First-principles data

Compound & Space group & Theory & Result \\
\hline
TeO$_3$ & Pm$\bar{3}$m, No. 221 & r2SCAN+rVV10 & unit-cell volume (4 atoms) 53.08 Å³ \\
ZnGa$_2$GeN$_4$ & I$\bar{4}$, No. 82 & r2SCAN+rVV10 & unit-cell volume (16 atoms) 180.2 Å³; volume per atom 11.26 Å³ \\
MnAlSi & P4/nmm, No. 129 & r²SCAN & unit-cell volume (6 atoms) 83.58 Å³ \\
CoRhAs$_2$ & Pmn2$_1$, No. 31 & r2SCAN+rVV10 & unit-cell volume 114.7 Å³; number of atoms in the cell 8 \\
La3AlO6 & Cm & PBEsol & unit-cell volume (20 atoms) 285.2 Å³ \\
Rh$_3$In & Pm$\bar{3}$m, No. 221 & r²SCAN & unit-cell volume (4 atoms) 60.34 Å³ \\
Ag5Al3 & C2/m & PBEsol & unit-cell volume (Z = 2) 257.9 Å³; volume per atom 16.12 Å³ \\
Cs$_2$ThCl$_6$ & Fm$\bar{3}$m, No. 225 & r²SCAN & unit-cell volume 1260 Å³; number of formula units Z 4 \\
rock salt HfC & - & rev-vdW-DF2 & unit-cell volume 99.18 Å³; number of formula units Z 4; volume per atom 12.40 Å³ \\
ordered Ga$_2$SeS$_{0.5}$Te$_{1.5}$ & Cm, No. 8 & PBE+D3(BJ) & unit-cell volume 477.9 Å³; number of atoms in the cell 20 \\
SrCaSb$_2$O$_2$Se$_3$ & Cm, No. 8 & LDA & unit-cell volume 390.3 Å³; number of formula units Z 2; volume per atom 21.68 Å³ \\
SrCaIrGaO$_6$ & Cm, No. 8 & r²SCAN & unit-cell volume (20 atoms) 234.3 Å³; volume per atom 11.71 Å³ \\
orthorhombic PdS$_2$ & - & OFR2 & unit-cell volume (12 atoms) 232.9 Å³ \\
TaIr & Pnma, No. 62 & BEEF-vdW & unit-cell volume 132.0 Å³; number of atoms in the cell 8 \\
Pb$_8$Te & I4/mmm, No. 139 & PBEsol & unit-cell volume (18 atoms) 539.2 Å³ \\
YIn$_2$AlN$_4$ & Pm, No. 6 & SCAN & unit-cell volume (8 atoms) 116.9 Å³ \\
Eu2Cu9Mn3As7 & Pm & PBE+U & unit-cell volume 343.6 Å³; number of atoms in the cell 21; volume per atom 16.36 Å³ \\
Fr2AgBi & Cmcm & r2SCAN+rVV10 & unit-cell volume (16 atoms) 709.9 Å³ \\
BAs & P63/mmc & r2SCAN+rVV10 & unit-cell volume (Z = 2) 73.81 Å³ \\
NaPd$_4$As$_3$ & Imm2, No. 44 & r²SCAN & unit-cell volume (16 atoms) 284.0 Å³ \\
GeHfS$_2$Te$_2$ & P$\bar{3}$m1, No. 164 & BEEF-vdW & unit-cell volume (Z = 1) 154.1 Å³; volume per atom 25.69 Å³ \\
tetragonal SrC$_2$ & I4/mmm, No. 139 & AM05 & unit-cell volume (Z = 2) 112.6 Å³ \\
W2CuAl5 & P4/mmm & r²SCAN & unit-cell volume 115.8 Å³; number of formula units Z 1 \\
BaSr$_3$Ti$_4$O$_{12}$ & P4/mmm, No. 123 & HSE06 & unit-cell volume 240.2 Å³; number of formula units Z 1; volume per atom 12.01 Å³ \\